r2SCANh gives rhombohedral Ni3 O6 Te1 (R3, No. 146) a unit cell volume (hexagonal axes, 30 atoms) of 308.4 Å³.
HSE06 predicts that cubic Na2 Rh1 (Fm-3m, No. 225) has a cell volume V (12 atoms) of 345.9 Å³.
HSE06 predicts that monoclinic Ga2 S1 Se1 Te1 (Cc, No. 9) has a conventional cell volume (20 atoms) of 557.6 Å³.
PBE predicts that orthorhombic Ge1 O6 Si2 (C222, No. 21) has a unit cell volume (18 atoms) of 268.1 Å³.